Simulation summary

Ga2ZnSe2S2 (C2, no. 5) was studied in DFT (r2SCAN), where its hole mass (along a) equals 0.29 m_e, its hole mass (along b) equals 1.1 m_e and its hole mass (normal to the ab plane) equals 8.6 m_e.